Computed values

Sn₂TeSe (P2₁/m) by r2SCAN+rVV10 → unit-cell volume 238.5 Å³, number of atoms in the cell 8, volume per atom 29.81 Å³
KNbO₂ (P6₃/mmc) by DFT-r2SCAN → unit-cell volume (Z = 2) 101.0 Å³, volume per atom 12.63 Å³
PtSn₄ (Ccce) by DFT-PBE → unit-cell volume (20 atoms) 495.5 Å³
LaSbAs₂ (Cm) by r2SCAN+rVV10 → unit-cell volume (8 atoms) 210.2 Å³, volume per atom 26.27 Å³
In₃P₂As (P3m1) by MACE-MPA-0 (machine-learned potential) → unit-cell volume 165.8 Å³, number of atoms in the cell 6
Tl₂Ga₂Se₂TeS (Fmm2) by DFT-PBEsol → unit-cell volume 829.7 Å³, number of atoms in the cell 32
In₄AsSe₃ (I4/mmm) by r2SCAN+rVV10 → unit-cell volume (16 atoms) 384.3 Å³
L12 LuPt₃ (Pm3̄m) by PBE0 → unit-cell volume (4 atoms) 66.40 Å³, volume per atom 16.60 Å³
CaNiCoC₂ (I4̄m2) by DFT-r2SCAN → unit-cell volume 114.8 Å³, number of atoms in the cell 10
ilmenite-type MnGeO3 (R-3) by DFT-r2SCAN → unit-cell volume (hexagonal axes, Z = 6) 312.1 Å³, volume per atom 10.40 Å³
V₂TiSi₂C₅ (P3m1) by DFT-r2SCAN → unit-cell volume 113.3 Å³, number of formula units Z 1
Be₂Ta (Fd3̄m) by DFT-PBE → unit-cell volume 278.4 Å³, number of atoms in the cell 24
carbon dioxide (Fd3̄m) by PET-MAD-S 1.6 (machine-learned potential) → unit-cell volume (24 atoms) 251.4 Å³, volume per atom 10.47 Å³
TiCu₄ZnAl₂ (P4/mmm) by DFT-HSE06 → unit-cell volume 107.9 Å³, number of atoms in the cell 8
rocksalt strontium monosulfide by PET-OMat-S (machine-learned potential) → unit-cell volume 222.9 Å³, number of formula units Z 4, volume per atom 27.86 Å³
Li₂SiB₃ (R3̄m) by DFT-r2SCAN → unit-cell volume (hexagonal axes, Z = 6) 445.0 Å³, volume per atom 12.36 Å³
ReMnRh₃ (I4mm) by DFT-r2SCAN → unit-cell volume (10 atoms) 138.8 Å³
Sc₂Ge (Pmma) by DFT-r2SCAN → unit-cell volume 1622 Å³, number of formula units Z 26
mercury thioindate (Fd3̄m) by r2SCAN+rVV10 → unit-cell volume 1293 Å³, number of formula units Z 8
Ge₆SSe₅ (C2/m) by PW91 → unit-cell volume 552.4 Å³, number of atoms in the cell 24, volume per atom 23.02 Å³
CeSm3N4 (Cmmm) by DFT-r2SCAN → unit-cell volume (16 atoms) 258.1 Å³, volume per atom 16.13 Å³
Rb₂K₂HgP₂ (R3̄m) by BEEF-vdW → unit-cell volume (hexagonal axes) 836.7 Å³, number of formula units Z 3
ZrCoGe (Cmc2₁) by DFT-r2SCAN → unit-cell volume (Z = 4) 188.1 Å³
Zr₄Nb₄AlGa₃ (Amm2) by HSE12s → unit-cell volume 454.7 Å³, number of formula units Z 2, volume per atom 18.94 Å³
Zr₂TeO₆ (P2₁/c) by r2SCAN+D4 → unit-cell volume 453.6 Å³, number of atoms in the cell 36
Na2CuP4O12 (C2/c) by r2SCAN+U → unit-cell volume 972.0 Å³, number of formula units Z 4
AmSb₅O₁₂ (R3̄m) by DFT-r2SCAN → unit-cell volume (hexagonal axes) 751.1 Å³, number of formula units Z 3, volume per atom 13.91 Å³
Ti₃CoIr₂GaAl₂ (Amm2) by DFT-r2SCAN → unit-cell volume (Z = 2) 262.3 Å³, volume per atom 14.57 Å³
silicon(IV) oxide (P6₂22) by rigid-ion Morse (force field) → unit-cell volume (Z = 3) 124.6 Å³, volume per atom 13.85 Å³
Ba2SrAg (P212121) by DFT-r2SCAN → unit-cell volume 771.4 Å³, number of atoms in the cell 16, volume per atom 48.21 Å³
SnGe₄C (P3m1) by DFT-PBE → unit-cell volume 131.3 Å³, number of formula units Z 1, volume per atom 21.88 Å³
In₄Ga₄P₅As₃ (P1) by PET-MAD-S 1.6 (machine-learned potential) → unit-cell volume (16 atoms) 381.5 Å³, volume per atom 23.84 Å³